According to r2SCAN+U, triclinic Ag4F7Ni (space group #2) has a volume scaling exponent of the magnetic moment of 0.02 and a bulk modulus (K) of 43.6 GPa.
According to r²SCAN, tetragonal AlNbPdTi (space group #99) has a volume scaling exponent of the magnetic moment of 3.35 and a bulk modulus (K) of 158 GPa.
At the r²SCAN level, tetragonal GeSb2Ti4 (space group #140) shows a volume scaling exponent of the magnetic moment of 5.88 and a bulk modulus (K) of 91.0 GPa.
At the r2SCAN+rVV10 level, orthorhombic NbTe2 (space group #42) shows a volume scaling exponent of the magnetic moment of 2.09 and a bulk modulus (K) of 23.4 GPa.
According to r²SCAN, tetragonal AgFeSn4 (space group #140) has a volume scaling exponent of the magnetic moment of 1.44 and a bulk modulus (K) of 62.8 GPa.
According to r²SCAN, hexagonal Co6Ge6Tm (space group #191) (remark: 4f moments left out) has a volume scaling exponent of the magnetic moment of 9.89 and a bulk modulus (K) of 146 GPa.
At the r²SCAN level, tetragonal Ga2MnRh4V (space group #123) shows a volume scaling exponent of the magnetic moment of 0.31 and a bulk modulus (K) of 209 GPa.
At the r²SCAN level, orthorhombic ordered BaIn0.75Al0.25 (space group #25) shows a volume scaling exponent of the magnetic moment of 0.87 and a bulk modulus (K) of 21.3 GPa.
At the r²SCAN level, monoclinic Hf2TiZr4 (space group #12) shows a volume scaling exponent of the magnetic moment of 6.52 and a bulk modulus (K) of 91.3 GPa.
According to r²SCAN, Ni5Pt6Sn (space group Immm) has a volume scaling exponent of the magnetic moment of 1.44 and a bulk modulus (K) of 209 GPa.
At the r²SCAN level, tetragonal CuNiTi4 (space group #123) shows a volume scaling exponent of the magnetic moment of 8.61 and a bulk modulus (K) of 140 GPa.
According to r²SCAN, rhombohedral Al3MoSc2 (space group #166) has a volume scaling exponent of the magnetic moment of 1.21 and a bulk modulus (K) of 112 GPa.